First-principles data

crystal	symmetry	case	functional	remark	result
CuCaN	P4_2/mmc, #131	Co_Cu center	DD-RSH-CAM	further charges may be stable	transition level ε(+/0) measured from the VBM 1.26 eV; transition level ε(+/0) measured down from the CBM 0.63 eV
beta-gallium(II) sulfide	-	Br_S center	DFT-HSE06	-	transition level ε(+/0) measured from the VBM 1.76 eV; transition level ε(+/0) measured down from the CBM 0.57 eV; transition level ε(0/-) measured from the VBM 2.05 eV; transition level ε(0/-) measured down from the CBM 0.28 eV